PBEsol+DMFT run on FeGa in P6/mmm, #191 finished: γ = 39.18 mJ/(mol K²)
PBEsol+DMFT run on niobium dioxide (NbO2) in C2/m, #12 finished: γ = 4.200 mJ/(mol K²)
PBEsol+DMFT run on Ti2Cu3Ag3 in Pmm2, #25, 1/1 superlattice finished: γ = 19.504 mJ/(mol K²)
PBEsol+DMFT run on dimolybdenum nitride (Mo2N) in I4_1/amd, #141, +1.6% strain applied along the [110] axis finished: γ = 6.015 mJ/(mol K²)
PBEsol+DMFT run on Mn2GaC MAX phase in P63/mmc finished: γ = 106.04 mJ/(mol K²)
PBEsol+DMFT run on Ta3Ru in P4/mmm, -1.5% biaxial strain in the (001) plane finished: γ = 3.808 mJ/(mol K²)
PBEsol+DMFT run on VWS4 in C2/m finished: γ = 8.220 mJ/(mol K²)
PBEsol+DMFT run on Fe4Al3 in I4/mmm, #139, +4.5% uniaxial deformation along [001], cell otherwise fixed finished: γ = 212.87 mJ/(mol K²)
PBEsol+DMFT run on 1T-vanadium disulfide (VS2), pressure: 6 GPa finished: γ = 6.348 mJ/(mol K²)
PBEsol+DMFT run on L12 TaRh3 in Pm-3m, -3.6% uniaxial strain along [110] finished: γ = 5.240 mJ/(mol K²)
PBEsol+DMFT run on gamma-titanium aluminide (TiAl) finished: γ = 5.786 mJ/(mol K²)
PBEsol+DMFT run on cubic titanium trialuminide (TiAl3), -0.5% strain applied along the [110] axis finished: γ = 5.896 mJ/(mol K²)
PBEsol+DMFT run on Mo3AlGa2Sb3 in Fmm2, #42 finished: γ = 3.024 mJ/(mol K²)
PBEsol+DMFT run on Zr5VAu2 in P-4m2, #115 (remark: not the ground state) finished: γ = 44.928 mJ/(mol K²)
PBEsol+DMFT run on Ti6IrCo in I4/mmm, #139, +2.25% [110]/[001] shear strain finished: γ = 36.424 mJ/(mol K²)
PBEsol+DMFT run on Nb2AlC MAX phase, +1.2% strain applied along the [11-20] axis finished: γ = 4.504 mJ/(mol K²) [measured: unstrained Nb2AlC (MAX phase, P63/mmc): Sommerfeld coefficient = 6 mJ/(mol K²) (low-temperature heat capacity)]
PBEsol+DMFT run on Co5Al4Ge in P4/mmm, #123, +1% strain applied along the [001] axis finished: γ = 28.12 mJ/(mol K²)
PBEsol+DMFT run on RhAl3 in Cmcm, #63 finished: γ = 3.520 mJ/(mol K²)
PBEsol+DMFT run on TaVN2 in Pmm2, #25 finished: γ = 0.692 mJ/(mol K²)
PBEsol+DMFT run on HfTiWPd in P4mm, #99 finished: γ = 6.764 mJ/(mol K²)
PBEsol+DMFT run on PrMo2Si2C in P4/mmm, #123, -2.25% (001) biaxial strain finished: γ = 8.634 mJ/(mol K²)
PBEsol+DMFT run on CaMgTi4O8 in Amm2, #38 finished: γ = 25.51 mJ/(mol K²)
PBEsol+DMFT run on TaNb4CN4 in I4mm, #107 finished: γ = 10.04 mJ/(mol K²)
PBEsol+DMFT run on SrNiCuZn in R3m, #160 finished: γ = 5.300 mJ/(mol K²)
PBEsol+DMFT run on MoSeTe in P-3m1, #164 finished: γ = 3.336 mJ/(mol K²)
PBEsol+DMFT run on 211 MAX phase vanadium aluminum carbide (V2AlC) finished: γ = 7.196 mJ/(mol K²) [measured: Sommerfeld coefficient = 9.08 mJ/(mol K²) (MAX phase, low-temperature heat capacity)]
PBEsol+DMFT run on CdFe3N4 in Pc, #7 finished: γ = 20.672 mJ/(mol K²)
PBEsol+DMFT run on MgCu5S5Se in P3m1, -1.5% biaxial strain in the (0001) plane finished: γ = 19.88 mJ/(mol K²)
PBEsol+DMFT run on trinickel silicide (Ni3Si) in Pm-3m, #221, +3.6% [110]/[001] shear strain finished: γ = 7.124 mJ/(mol K²)
PBEsol+DMFT run on AuNi2In2 in I4mm, #107 finished: γ = 15.020 mJ/(mol K²)
PBEsol+DMFT run on Ta2Ru3VN6 in P-6m2, #187, lattice parameters set to Ta2Nb3VN6 values finished: γ = 27.18 mJ/(mol K²)
PBEsol+DMFT run on Sn2Mo2CGe3 in Pmm2 finished: γ = 14.992 mJ/(mol K²)